Al2O3, He migration by the interstitial mechanism, corundum, charge 0 by RPA+ on HSE06's orbitals (remark: this method missed its lab check) → 3D migration barrier 2.39 eV
AlLaO3 in No. 167, migration of the Cl(O)–V(O) pair, rhombohedral, singly positive by HSE06 (remark: The final single points moved r2SCAN's barrier by +0.20 eV, so it depends on the k-points, or on which electronic state a run finds) → barrier to migration along, but not necessarily only along, [1 1 0] 3.58 eV, highest TS energy among impurity hops 3.56 eV